DFT results

silver aluminum diselenide (#166) by DFT (r2SCAN) → volume of the conventional unit cell (hexagonal axes) 240.7 Å³, number of atoms in the cell 12, volume per atom 20.06 Å³
half-Heusler AsHfIr (#216) by DFT (r2SCAN) → volume of the conventional unit cell 225.9 Å³, number of formula units Z 4, volume per atom 18.83 Å³
Al3Ga4N4Sb3 (#8) by MACE-MPA-0 (machine-learned potential) (remark: doubtful: it relaxed to a cell whose proportions differ from the given one's by over 8%) → volume of the conventional unit cell 478.8 Å³, number of atoms in the cell 28, volume per atom 17.10 Å³
AlIn2N4Y (#82) by DFT (r2SCAN) → volume of the conventional unit cell (16 atoms) 235.3 Å³